Simulation summary

crystal  space group  method  result
Cu₂NbO₃  #2  r²SCAN  crystallographic density Dx 5.60 g/cm³; energy above the lowest-energy combination of other phases 42 meV/atom; density of states at the Fermi energy 0.06 per eV per atom
BNiTa  #63  r²SCAN  crystallographic density Dx 12.63 g/cm³; energy above the lowest-energy combination of other phases 31 meV/atom; E_coh 6.91 eV atom⁻¹; density of states at the Fermi energy 0.33 per eV per atom
AcTe  #221  r²SCAN  crystallographic density Dx 8.63 g/cm³; energy above the lowest-energy combination of other phases 124 meV/atom; E_coh 4.53 eV atom⁻¹; density of states at the Fermi energy 0.41 per eV per atom
In₃Mg₂Pd₃  #166  MS2  crystallographic density Dx 7.46 g/cm³; density of states at the Fermi energy 0.40 per eV per atom
Ag₃As₂Cs₃  #166  r2SCAN+rVV10  crystallographic density Dx 5.63 g/cm³; energy above the lowest-energy combination of other phases -42 meV/atom; E_coh 2.69 eV atom⁻¹
Zn2GeSe4  I-4  r2SCAN+rVV10  crystallographic density Dx 5.26 g/cm³; energy above the lowest-energy combination of other phases 7 meV/atom; E_coh 3.20 eV atom⁻¹
BBe₂Sc  #63  r²SCAN  crystallographic density Dx 2.84 g/cm³; energy above the lowest-energy combination of other phases 141 meV/atom; E_coh 4.78 eV atom⁻¹; density of states at the Fermi energy 0.30 per eV per atom
ordered Ta₀.₅Nb₀.₅Se₄  #89  r²SCAN  crystallographic density Dx 6.565 g/cm³; mean nearest-neighbour distance 2.567 Å; length of lattice vector a 5.962 Å; cell parameter along the c axis 6.444 Å; mean Se-site bond distance (CN = 5) 2.797 Å